First-principles data

Ti3GeCN (P-3m1) by DFT-r2SCAN -> shear modulus 131 GPa, Young's modulus 321 GPa, Poisson ratio 0.23, density 5.62 g/cm³, hydrostatic bulk modulus 197 GPa, universal anisotropy index 0.07
Rb4TlLa3O8 (R-3m) by DFT-r2SCAN -> volume 19.1 Å³/atom
LaPd (Cmcm), (110) surface, ending in La over Pd by DFT-r2SCAN -> work function 2.22 eV
Th4PdPt3 (Pmm2) by DFT-r2SCAN -> volume 24.7 Å³/atom
NiAsO4·H2O (C2/c) by r2SCAN+U -> electron density of states mass 5.1 m_e, effective density of conduction states at 300 K 2.9e+20 per cm³, distance to the next conduction band of its spin 1.65 eV, hole mass 3.0 m_e, hole density of states mass 3.0 m_e, effective density of valence states at 300 K 1.3e+20 per cm³
silver iridium fluoride (AgIrF7) (Pnma) by DFT-r2SCAN -> electron mass (along a) 0.57 m_e, electron mass (along c) 0.67 m_e, electron mass (along b) 3.0 m_e
Zr4Se3Te5 (Pm), sheet, 2 layers by rVV10 -> cleavage energy 0.43 J/m2
magnesium palladium oxide (Mg6PdO8) (Fm-3m), conduction electrons by r2SCAN + SOC -> Seebeck coefficient at 600 K (doping 1e+18 per cm³) -660 μV/K, Seebeck coefficient at 600 K (doping 1e+19 per cm³) -462 μV/K, Seebeck coefficient at 600 K (doping 1e+20 per cm³) -268 μV/K, Seebeck coefficient at 600 K (doping 1e+21 per cm³) -101 μV/K
Li2Al2Te3Se (C2) by r2SCAN+rVV10 -> energy above hull 8 meV/atom, cohesive energy 3.54 eV/atom, density 3.95 g/cm³, formation energy with spin-orbit coupling -0.917 eV/atom
intermetallic Hf2Bi (I4/mmm) by DFT-r2SCAN -> mean Bader basin volume (Hf) 19.9 Å³, mean Bader basin volume (Bi) 28.6 Å³
AgSbSn (Pmc21) by DFT-r2SCAN -> calculated band gap 0.00 eV
Y2Pt9Zn (P4/mmm) by DFT-r2SCAN -> mean Bader charge (Y) 1.80 e, mean Bader charge (Pt) -0.49 e, mean Bader charge (Zn) 0.78 e